Computed values

According to r2SCAN, Mg3Sb2 (space group P-3m1) has a cell volume (5 atoms) of 130.8 Å³.

According to r2SCAN+rVV10, CoTeCl (space group No. 12) has a cell volume of 257.0 Å³ and a number of formula units Z of 4.

At the revTPSS level, Ag$_{3}$SbO$_{4}$ (space group No. 218) shows a cell volume of 243.5 Å³ and a number of formula units Z of 2.

At the r2SCAN+U level, Sr$_{5}$Cr$_{5}$O$_{14}$ (space group No. 166) shows a cell volume (hexagonal axes, 72 atoms) of 905.8 Å³ and a volume per atom of 12.58 Å³.